Calculated properties

Crystal  Space group  Case  Functional  Remark  Result
BiAgCa  P6₃mc, #186  -  r2SCAN+rVV10  -  stiffness coefficient c11 97.9 GPa; stiffness coefficient c12 52.4 GPa; stiffness coefficient c13 25.6 GPa; stiffness coefficient c33 79.7 GPa; stiffness coefficient c44 31.8 GPa
yttrium sulfide  Pnma, #62  Mg incorporated on the Y sublattice, 4c position, (x, y, z) = (0.01, 0.25, 0.19), growth chemical potentials minimizing the defect's E_form  r2SCAN with HSE06 band edges  -  formation energy ΔE_f with the Fermi level at the center of the bandgap 1.10 eV
In3Te4I  C2  -  r2SCAN+rVV10  -  mean atomic volume 37 Å3/atom
Sc₇GeS₅  Cmcm, #63  -  DFT (r2SCAN)  -  scandium 3d density of states at the Fermi energy per eV per scandium atom 0.96; germanium 4s density of states at the Fermi energy per eV per germanium atom 0.010; germanium 4p density of states at the Fermi energy per eV per germanium atom 0.087; sulfur 3p density of states at the Fermi energy per eV per sulfur atom 0.058
(210) V₄SnS₈ surface  F4̄3m, #216  terminated by S over S (out of 3 S), V, 2 S (out of 3 S), V and Sn  DFT (r2SCAN)  -  direction-averaged surface stress (tensile positive) 0.7 N/m
CdNaF₃  R3c, #161  -  DFT (r2SCAN)  -  hull distance 20 meV atom⁻¹; cohesive energy of the solid 3.61 eV/atom; crystal density 4.50 g/cm^3
crystalline V₃NbC₄/a-HfO₂ interface  -  -  DFT (r2SCAN)  a learned potential made the glass; this method failed its lab check  Φ_m,eff 4.631 eV
chalcopyrite zinc tin phosphide  -  missing Sn atom, at the allowed chemical potentials that minimize its formation energy  r2SCAN with HSE06 band edges  further charges may be stable  formation energy ΔE_f with the Fermi level at the center of the bandgap 1.97 eV
AlPt₂MgSr  I4̄m2, #119  -  DFT (r2SCAN)  -  density of states at the Fermi energy including spin-orbit interaction 0.40 per eV per atom
Sn₂Zr₈C₃N₃  P3̄m1, #164  -  DFT (r2SCAN)  -  N(E_F) 0.28 per eV per atom
MgSe(100) (Fm3̄m) on InP(100) (F4̄3m)  -  -  r2SCAN+rVV10 with HSE06 band edges  -  valence-band offset (MgSe minus InP) -0.757 eV; conduction-band offset (MgSe minus InP) 0.398 eV
Zn₃LaP₃  P6₃/mmc, #194  -  DFT (r2SCAN)  -  occupied P 3p band centre relative to the VBM -2.84 eV